First-principles data

1. calcite-type magnesium carbonate, chlorine incorporated on the oxygen sublattice: r2SCAN with HSE06 band edges emission FWHM at 300 K for hole capture in charge state 0 1.08 eV
2. K<sub>3</sub>VO<sub>3</sub>S in P2<sub>1</sub>/m, monoclinic, silicon incorporated on the vanadium sublattice: r2SCAN with HSE06 band edges emission linewidth at 300 K for electron capture by the 0 charge state 0.48 eV
3. ordered Sc<sub>0.25</sub>Ga<sub>0.75</sub>N in Cm, monoclinic, carbon incorporated on the nitrogen sublattice, Wyckoff position 2a (0.31, 0, 0.3): r2SCAN with HSE06 band edges emission linewidth at 300 K for electron capture by the 0 charge state 0.42 eV
4. Cd4Te3S in Pmn21, F on S's site: r2SCAN+rVV10 with HSE06 band edges emission FWHM at 300 K for hole capture in charge state -1 0.35 eV
5. Li<sub>4</sub>Ca(BO<sub>3</sub>)<sub>2</sub> in Pnnm, orthorhombic, sodium incorporated on the calcium sublattice: r2SCAN with HSE06 band edges (remark: further charges may be stable) emission linewidth at 300 K for electron capture by the 0 charge state 0.89 eV
6. rhombohedral gallium fluoride, silicon incorporated on the gallium sublattice: r2SCAN with HSE06 band edges (remark: further charges may be stable) emission FWHM at 300 K for hole capture in charge state 0 0.92 eV
7. ordered Sr<sub>0.5</sub>Ca<sub>0.5</sub>Se in P4/nmm, tetragonal, selenium-site vacancy, Wyckoff position 2c at (0.25, 0.25, 0.38): r2SCAN+rVV10 with HSE06 band edges (remark: further charges may be stable) emission linewidth at 300 K for electron capture by the +2 charge state 0.40 eV
8. MgCrO<sub>4</sub> (magnesium chromate) in Cmcm, orthorhombic, aluminum incorporated on the magnesium sublattice: r2SCAN with HSE06 band edges (remark: further charges may be stable) emission FWHM at 300 K for hole capture in charge state 0 0.64 eV
9. δ-strontium metasilicate, aluminum incorporated on the silicon sublattice, Wyck. 2i, x/a = 0.04, y/b = 0.02, z/c = 0.7: r2SCAN with HSE06 band edges emission linewidth at 300 K for electron capture by the 0 charge state 0.72 eV
10. Cs<sub>3</sub>Pr<sub>2</sub>PmS<sub>6</sub> in C2/m, monoclinic, promethium-site vacancy: r2SCAN+rVV10 with HSE06 band edges (remark: further charges may be stable) emission linewidth at 300 K for electron capture by the -2 charge state 0.41 eV
11. ZrRhSb in F-43m, cubic, carbon incorporated on the antimony sublattice: r2SCAN with HSE06 band edges (remark: further charges may be stable) emission linewidth at 300 K for electron capture by the 0 charge state 0.33 eV
12. NaPr(SeO4)2 in P-1, Pr vacancy: r2SCAN with HSE06 band edges emission linewidth at 300 K for electron capture by the -2 charge state 0.79 eV
13. Tb<sub>3</sub>CuSiSe<sub>7</sub> in P6<sub>3</sub>, hexagonal, silicon-site vacancy: r2SCAN with HSE06 band edges (remark: further charges may be stable) emission FWHM at 300 K for hole capture in charge state -4 0.20 eV
14. ordered ZnSn<sub>0.5</sub>Si<sub>0.5</sub>P<sub>2</sub> in I-4, tetragonal, tin-site vacancy: r2SCAN with HSE06 band edges (remark: further charges may be stable) emission linewidth at 300 K for electron capture by the +1 charge state 0.38 eV
15. beta-sodium gallate, manganese incorporated on the gallium sublattice: r2SCAN with HSE06 band edges emission FWHM at 300 K for hole capture in charge state 0 0.70 eV
16. Lu<sub>2</sub>Ge<sub>2</sub>O<sub>7</sub> (lutetium pyrogermanate) in P-1, triclinic, nitrogen incorporated on the oxygen sublattice, Wyck. 2i, x/a = 0.04, y/b = 0.9, z/c = 0.64: r2SCAN with HSE06 band edges emission linewidth at 300 K for electron capture by the 0 charge state 0.74 eV
17. K<sub>2</sub>LiGaF<sub>6</sub> in Fm-3m, cubic, magnesium incorporated on the gallium sublattice: r2SCAN with HSE06 band edges (remark: further charges may be stable) emission linewidth at 300 K for electron capture by the 0 charge state 1.02 eV
18. IrSb<sub>2</sub> in P2<sub>1</sub>/c, monoclinic, selenium incorporated on the antimony sublattice, 4e (0.16, 0.64, 0.32): r2SCAN with HSE06 band edges (remark: further charges may be stable) emission FWHM at 300 K for hole capture in charge state -1 0.22 eV
19. Na<sub>2</sub>HfSi<sub>2</sub>O<sub>7</sub> in P-1, triclinic, niobium incorporated on the hafnium sublattice: r2SCAN with HSE06 band edges emission FWHM at 300 K for hole capture in charge state 0 0.81 eV
20. zircon-type LuVO4 in I41/amd, Si on V's site: r2SCAN with HSE06 band edges (remark: further charges may be stable) emission linewidth at 300 K for electron capture by the 0 charge state 0.64 eV
21. Pd(NO<sub>3</sub>)<sub>2</sub> (palladium(II) nitrate) in P2<sub>1</sub>/c, monoclinic, carbon incorporated on the oxygen sublattice, 4e (0.33, 0.19, 0.96): r2SCAN+rVV10 with HSE06 band edges emission FWHM at 300 K for hole capture in charge state -1 0.44 eV
22. ordered Ba<sub>0.5</sub>Ca<sub>0.5</sub>Ga<sub>2</sub>O<sub>4</sub> in Imm2, orthorhombic, lithium incorporated on the calcium sublattice: r2SCAN with HSE06 band edges emission linewidth at 300 K for electron capture by the 0 charge state 0.84 eV
23. B-Nb2O5 in C2/c, S on O's site, site 8f at 0.11 0.45 0.97: r2SCAN with HSE06 band edges (remark: further charges may be stable) emission FWHM at 300 K for hole capture in charge state 0 0.60 eV
24. delafossite silver aluminate in R-3m, rhombohedral, carbon incorporated on the oxygen sublattice: r2SCAN with HSE06 band edges emission linewidth at 300 K for electron capture by the +1 charge state 0.33 eV